Calculated properties

Compound & Symmetry & Theory & Result \\
\hline
tetragonal Ru-Cu-Al compound RuCuAl & I4mm & HSE & unit cell volume 78.32 Å³; number of atoms in the cell 6 \\
SnPtS4 & P2/m & PBE+D3(BJ) & unit cell volume (Z = 1) 119.9 Å³; volume per atom 19.98 Å³ \\